First-principles data

AgYBaTe2Se (#63); r2SCAN+rVV10 shifted to the HSE06 gap; calculated absorption onset energy minus bandgap: 0.50 eV; direct optical absorption onset E_onset at 10 μm⁻¹: 3.11 eV; 589 nm absorption coefficient due to k-conserving transitions: 1.8 per μm; ideal solar cell efficiency for a 0.5 μm thick absorber with direct absorption only: 14.9 %
Hf2MgK2Se6 (#12); r2SCAN+rVV10 shifted to the HSE06 gap; calculated absorption onset energy minus bandgap: 0.64 eV; direct optical absorption onset E_onset at 10 μm⁻¹: 2.94 eV; 589 nm absorption coefficient due to k-conserving transitions: 0.00 per μm; ideal solar cell efficiency for a 0.5 μm thick absorber with direct absorption only: 5.8 %
LiCeBr5 (C2/c); r2SCAN+rVV10 shifted to the HSE06 gap; calculated absorption onset energy minus bandgap: 0.04 eV; direct optical absorption onset E_onset at 10 μm⁻¹: 2.51 eV; 589 nm absorption coefficient due to k-conserving transitions: 0.00 per μm; ideal solar cell efficiency for a 0.5 μm thick absorber with direct absorption only: 16.1 %
MnRb2Se2S (#2); r2SCAN+rVV10 shifted to the HSE06 gap; calculated absorption onset energy minus bandgap: 0.08 eV; direct optical absorption onset E_onset at 10 μm⁻¹: 1.11 eV; 589 nm absorption coefficient due to k-conserving transitions: 13 per μm; ideal solar cell efficiency for a 0.5 μm thick absorber with direct absorption only: 28.1 %